1. RbCsTe [P4/nmm, tetragonal]: DD-RSH-CAM calculated minimum direct energy gap 3.723 eV
2. CBrAs [R3m, rhombohedral], ε_biax = -1.5% in the (0001) plane, all other strains zero: r2SCANh calculated minimum direct energy gap 3.967 eV
3. K3TaSeTe3 [R3m], -1% uniaxial strain along [0001]: hybrid DFT (HSE06) calculated minimum direct energy gap 2.074 eV, direction-averaged hole mass m_h (harmonic mean) 0.707 m₀
4. Zn2Cd2Se3Te [C2, monoclinic], +1% (001) biaxial strain: evGW0@r2SCAN calculated minimum direct energy gap 1.736 eV
5. AuCs2Cl [Cmcm, orthorhombic], +2.4% (001) biaxial strain: DFT (r2SCAN) calculated minimum direct energy gap 0.854 eV
6. Ga4BSbAs4 [Imm2, orthorhombic]: evGW0@r2SCAN calculated minimum direct energy gap 0.758 eV
7. Al3InSb2As2 [R3m, rhombohedral], ε_biax = -2.25% in the (0001) plane, all other strains zero: mBEEF calculated minimum direct energy gap 0.224 eV
8. ZnMgSSe [Pmm2, orthorhombic], -1% (001) biaxial strain: hybrid DFT (HSE06) calculated minimum direct energy gap 3.157 eV, strain energy per atom 1.067 meV/atom, average of the two in-plane principal stresses (tension taken as positive) -0.710 GPa
9. C16H4Cl4N4 [P-1], +1% biaxial strain in the (010) plane, other dimensions held: vdW-DF-C09 calculated minimum direct energy gap 1.633 eV
10. PtSeO4 [Cmcm, orthorhombic], under an applied pressure of 5 GPa: evGW@r2SCAN calculated minimum direct energy gap 1.851 eV
11. In3Al3As5Sb [P3m1]: hybrid DFT (HSE06) calculated minimum direct energy gap 0.195 eV
12. Ba2CuAgCd2S5 [Cm], +1.5% biaxial strain in the (001) plane: evGW0@PBEsol calculated minimum direct energy gap 1.698 eV
13. InGeSbS [P3m1, trigonal]: rev-vdW-DF2 calculated minimum direct energy gap 0.434 eV
14. CdPb3S3Se [R3m]: DFT (PBEsol) calculated minimum direct energy gap 0.498 eV
15. BeCu2SnSeS3 [P1], at 10 GPa: r2SCAN0 calculated minimum direct energy gap 2.885 eV
16. NbAlMg4O8 [F-43m, cubic]: TPSSh calculated minimum direct energy gap 4.771 eV